DFT results

Formula  Symmetry  Theory  Result
LuTaN2O  Fmm2  SCAN  unit-cell volume 488.4 Å³; number of formula units Z 8
Ir-Rh compound IrRh<sub>2</sub>  No. 139  MS2  unit-cell volume (Z = 2) 81.74 Å³; volume per atom 13.62 Å³
Sr-Pt-Ga compound SrPt<sub>3</sub>Ga<sub>2</sub>  No. 191  PBEsol  unit-cell volume (6 atoms) 108.3 Å³
Magnéli phase V<sub>4</sub>O<sub>7</sub>  -  HSE06  unit-cell volume (Z = 2) 220.7 Å³
Ti<sub>4</sub>MoC<sub>5</sub> (titanium molybdenum carbide)  No. 166  r²SCAN  unit-cell volume (hexagonal axes) 304.5 Å³; number of formula units Z 3
Ru-Ni-Al compound Ru<sub>2</sub>NiAl  No. 123  PBEsol  unit-cell volume 50.08 Å³; number of formula units Z 1
LuAg<sub>2</sub>RuO<sub>4</sub> (lutetium silver ruthenium oxide)  No. 12  SevenNet-0 (machine-learned potential)  unit-cell volume 231.4 Å³; number of atoms in the cell 16
Ga<sub>3</sub>Al<sub>2</sub>P<sub>4</sub>As  No. 160  r²SCAN  unit-cell volume (hexagonal axes) 624.5 Å³; number of formula units Z 3; volume per atom 20.82 Å³